DFT results

monoclinic Pd3GaSb in P21/m, No. 11 by r²SCAN → E_hull 91 meV atom⁻¹, atomisation energy per atom 4.00 eV atom⁻¹, electronic density of states at the Fermi level N(E_F) 0.31 per eV per atom, bare electronic specific heat coefficient γ 3.65 mJ/(mol K²), ρ 9.69 g/cc, ΔH_f (incl. SOC) -0.461 eV atom⁻¹
monoclinic YScPt2 in P21/m, No. 11 by r²SCAN → E_hull 49 meV atom⁻¹, atomisation energy per atom 6.17 eV atom⁻¹, electronic density of states at the Fermi level N(E_F) 0.54 per eV per atom, bare electronic specific heat coefficient γ 5.08 mJ/(mol K²), ρ 10.97 g/cc, ΔH_f (incl. SOC) -1.264 eV atom⁻¹
hexagonal Hf4InGaP2 in P-6m2, No. 187 by r²SCAN → E_hull 70 meV atom⁻¹, atomisation energy per atom 5.57 eV atom⁻¹, electronic density of states at the Fermi level N(E_F) 0.33 per eV per atom, bare electronic specific heat coefficient γ 6.24 mJ/(mol K²), ρ 10.09 g/cc, ΔH_f (incl. SOC) -0.887 eV atom⁻¹
cubic Sc2RuRh in Fm-3m, No. 225 by r²SCAN → E_hull 0.0 meV atom⁻¹, atomisation energy per atom 5.80 eV atom⁻¹, electronic density of states at the Fermi level N(E_F) 0.47 per eV per atom, bare electronic specific heat coefficient γ 4.40 mJ/(mol K²), ρ 7.46 g/cc
rhombohedral CaLa2Ni8Pt in R-3m, No. 166 by r²SCAN → E_hull 65 meV atom⁻¹, atomisation energy per atom 4.73 eV atom⁻¹, electronic density of states at the Fermi level N(E_F) 0.58 per eV per atom, bare electronic specific heat coefficient γ 16.4 mJ/(mol K²), ρ 8.85 g/cc, ΔH_f (incl. SOC) -0.321 eV atom⁻¹
tetragonal Pd8Bi2As in P4/mmm, No. 123 by r²SCAN → E_hull 6 meV atom⁻¹, atomisation energy per atom 3.95 eV atom⁻¹, electronic density of states at the Fermi level N(E_F) 0.60 per eV per atom, bare electronic specific heat coefficient γ 15.6 mJ/(mol K²), ρ 11.86 g/cc, ΔH_f (incl. SOC) -0.251 eV atom⁻¹
orthorhombic Nb3V2Rh in Cmmm, No. 65 by r²SCAN → E_hull 53 meV atom⁻¹, atomisation energy per atom 5.87 eV atom⁻¹, electronic density of states at the Fermi level N(E_F) 0.63 per eV per atom, bare electronic specific heat coefficient γ 9.00 mJ/(mol K²), ρ 8.54 g/cc
hexagonal Sc2Mg2InGa in P-6m2, No. 187 by r²SCAN → E_hull 47 meV atom⁻¹, atomisation energy per atom 3.17 eV atom⁻¹, electronic density of states at the Fermi level N(E_F) 0.62 per eV per atom, bare electronic specific heat coefficient γ 8.76 mJ/(mol K²), ρ 4.27 g/cc
rhombohedral ScPd3Ga3 in R-3, No. 148 by r²SCAN → E_hull 97 meV atom⁻¹, atomisation energy per atom 4.22 eV atom⁻¹, electronic density of states at the Fermi level N(E_F) 0.28 per eV per atom, bare electronic specific heat coefficient γ 4.55 mJ/(mol K²), ρ 8.25 g/cc
tetragonal Pt4CuZn in P4/mmm, No. 123 by r²SCAN → E_hull 36 meV atom⁻¹, atomisation energy per atom 4.95 eV atom⁻¹, electronic density of states at the Fermi level N(E_F) 0.62 per eV per atom, bare electronic specific heat coefficient γ 8.76 mJ/(mol K²), ρ 17.6 g/cc, ΔH_f (incl. SOC) -0.257 eV atom⁻¹
hexagonal BaCa2Zn6 in P6/mmm, No. 191 by r²SCAN → E_hull 58 meV atom⁻¹, atomisation energy per atom 1.90 eV atom⁻¹, electronic density of states at the Fermi level N(E_F) 0.60 per eV per atom, bare electronic specific heat coefficient γ 12.69 mJ/(mol K²), ρ 4.72 g/cc
triclinic Fe4Ni5Pt3 in P-1, No. 2 by r²SCAN → E_hull 81 meV atom⁻¹, atomisation energy per atom 5.08 eV atom⁻¹, electronic density of states at the Fermi level N(E_F) 0.73 per eV per atom, bare electronic specific heat coefficient γ 20.8 mJ/(mol K²), ρ 12.29 g/cc, ΔH_f (incl. SOC) -0.159 eV atom⁻¹